Calculated properties

We ran r2SCAN+U on Cs2IrNiO6 (P-3m1, No. 164) and found that its largest spin moment within a sphere is 1.07 μB.
We ran DFT (r2SCAN) on Mo2O7Rb2 (Ama2, No. 40) and found that its electron effective mass is 22.00 m_e.
We ran r2SCAN+rVV10 on chalcopyrite As2SnZn (I-42d, No. 122) (600 K) and found that its lattice thermal conductivity is 7.8 W/(m K), its isotopically pure lattice thermal conductivity is 7.9 W/(m K), its lattice thermal conductivity in 100 nm grains is 4.0 W/(m K), its lattice thermal diffusivity is 4.8 mm²/s, its isochoric heat capacity is 1.63 MJ/(m³ K) and its heat capacity weighted anharmonic linewidth percent of frequency is 2.6.
When BaCdCu2Zn (I-4m2, No. 119) is calculated with DFT (PBEsol) (remark: doubtful: it relaxed to a cell whose proportions differ from the given one's by over 8%), the lowest optical phonon at the zone centre (negative if imaginary) is 80.19 cm⁻¹.
When Be4Zn4S5Se3 (R3m) is calculated with DFT (PBEsol), the long-wavelength refractive index (mean over directions) is 2.462 and the birefringence (extraordinary less ordinary index) is 0.033.
When RuRh (Pmma) is calculated with DFT (r2SCAN), the volume is 13.6 Å³/atom.
We ran DFT (r2SCAN) on Ag4Al4Sr (I4/m, No. 87) (remark: metallic, and in good metals electrons carry most of the heat) and found that its bulk over shear modulus is 2.44, its longitudinal sound speed is 4.49 km/s, its transverse sound speed is 2.31 km/s, its mean sound speed is 2.59 km/s, its Debye temperature is 279 K and its minimum lattice thermal conductivity is 0.67 W/(m K).
We ran DFT (r2SCAN) on Ga2NbPt9 (P4/mmm, No. 123) and found that its mean Bader charge (Nb) is 1.77 e, its mean Bader charge (Pt) is -0.41 e and its mean Bader charge (Ga) is 0.96 e.
We ran HSE06+SOC on electrons in AsBO5Pb (P3_1, No. 144) and found that its highest power factor over relaxation time (300 K) is 11 ×10¹⁰ W/(m K² s), its highest power factor over relaxation time (600 K) is 20 ×10¹⁰ W/(m K² s) and its highest power factor over relaxation time (900 K) is 25 ×10¹⁰ W/(m K² s).
When B4MgSc (Immm, No. 71) is calculated with DFT (r2SCAN), the reflectance (450 nm) is 41 %, the reflectance (550 nm) is 41 %, the reflectance (633 nm) is 47 % and the reflectance (650 nm) is 47 %.
We ran r2SCAN+rVV10 on MgIn2Te4 (I-42m) and found that its quadrupole coupling size (In) is 19.2 MHz, its highest NQR line (In) is 3.19 MHz, its field gradient Vzz (Te) is -32.6 ×10²¹ V/m² and its field gradient's asymmetry (Te) is 0.54.
When CrNiO3 (P-1, No. 2) is calculated with r2SCAN+U, the bulk modulus is 204 GPa.